crystal & symmetry & functional & remark & result \\
\hline
Mg2CdZnS4 & I-42m & PBEsol & - & cell volume (16 atoms) 354.4 Å³ \\
YInSc$_2$N$_4$ & P4mm, tetragonal & HSE06 & - & unit cell volume (8 atoms) 100.1 Å³ \\
ordered MnAl$_{1.5}$Ga$_{1.5}$ & C222, orthorhombic & HSE06 & doubtful & volume of the conventional unit cell 257.5 Å³; number of atoms in the cell 16 \\
Sr$_3$GeO & Pnma, orthorhombic & r2SCAN+rVV10 & - & unit cell volume 509.2 Å³; number of atoms in the cell 20 \\
Ni$_2$Mo & P6/mmm, hexagonal & MACE-MPA-0 (machine-learned potential) & - & unit cell volume 36.99 Å³; number of atoms in the cell 3 \\
Ni$_4$Li$_3$O$_8$ & C2, monoclinic & r2SCAN+U & - & volume of the unit cell (Z = 2) 268.8 Å³; volume per atom 8.960 Å³ \\
PtCu4Al2 & I4/mmm & r2SCAN & - & unit cell volume (Z = 2) 177.9 Å³; volume per atom 12.71 Å³ \\
ZnHfO3 & R3c & r2SCAN0 & - & unit-cell volume (hexagonal axes) 339.0 Å³; number of atoms in the cell 30 \\